Calculated properties

Within r2SCAN with spin–orbit coupling, p-type conduction in ZrRu3C (Pm-3m) (remark: The undoped crystal's own electrons and holes change the coefficient by 10 μV/K or more up to 10²¹ per cm³ at 300 K, up to 10²¹ at 600 K and up to 10²¹ at 900 K, and the second set's often at heavier doping and lower temperature too. Those values hang on the overlap, and on giving electrons and holes the same relaxation time. r2SCAN can close a real gap. HSE06 gives these bands no gap) is found to have a Seebeck coefficient at 300 K (doping 1e+18 per cm³) of 0 μV/K, a Seebeck coefficient at 300 K (doping 1e+19 per cm³) of 0 μV/K, a Seebeck coefficient at 300 K (doping 1e+20 per cm³) of 0 μV/K and a Seebeck coefficient at 300 K (doping 1e+21 per cm³) of 0 μV/K.
Within r2SCAN, TiIrGe (Ima2) is found to have a plasma frequency of 1.57 eV, a rms Fermi velocity of 1.39 ×10⁵ m/s, a resistivity times mean free path of 32.3 ×10⁻¹⁶ Ω m², a lowest plasma frequency of 1.18 eV, a highest plasma frequency of 2.09 eV and a resistivity times mean free path along best axis of 19.5 ×10⁻¹⁶ Ω m².
PdIrVO6 (P-31c) was studied in HSE06, where its calculated least direct gap equals 0.82 eV, its calculated band gap with spin-orbit coupling equals 0.55 eV and its calculated least direct gap with spin-orbit coupling equals 0.66 eV.
A neutral chromium-on-calcium antisite defect in Ca2CrTaO6 (C2/m) (40-atom host supercell) was studied in r2SCAN (remark: not the ground state), where its mean outward shift of the defect site's first shell of neighbours equals -0.067 Å and its largest shift of a host atom equals 0.132 Å.